Within r²SCAN with HSE06 band edges, an Al_Ge center in Al2Ge2O7 (C2/c, #15) is found to have a zero-phonon line (ZPL) for electron capture at q = 0 of 4.00 eV.